Simulation summary

When SbAl2NAs2 in Imm2 is calculated with PBEsol, the cell volume V is 243.2 Å³ and the number of formula units Z is 2.